Calculated properties

At the DFT-r2SCAN level, Pt2Co in I4/mmm, No. 139 shows a cell volume per atom of 14.0 Å³/atom.
At the DFT-r2SCAN level, Rb3Li2PuF9 in P-3m1, No. 164 shows a cell volume per atom of 15.9 Å³/atom.
At the r2SCAN+rVV10 level, Y2SiSe in R-3m, No. 166 shows a cell volume per atom of 24.6 Å³/atom.
At the DFT-r2SCAN level, ordered PbS0.5Te0.5 in R3m, No. 160 (+0.5% (0001) biaxial strain) shows a cell volume per atom of 30.7 Å³/atom.
At the DFT-r2SCAN level, Tl2WCl6 in Fm-3m shows a cell volume per atom of 26.4 Å³/atom.
At the DFT-r2SCAN level, HfNbN2 in P63/mmc, No. 194 shows a cell volume per atom of 11.1 Å³/atom.
At the DFT-r2SCAN level, SrCaZnN2 in I4mm, No. 107 shows a cell volume per atom of 17.6 Å³/atom.
According to PBE0, Y8TcSi7O28 in P1, No. 1 has a cell volume per atom of 13.1 Å³/atom.